First-principles data

compound	symmetry	functional	sizes of the largest moments within atomic spheres (Ir) [μB]	sizes of the largest moments within atomic spheres (O) [μB]
barium iridium oxide Ba₄Ir₃O₁₀	Cmce	HSE06	0.54	0.13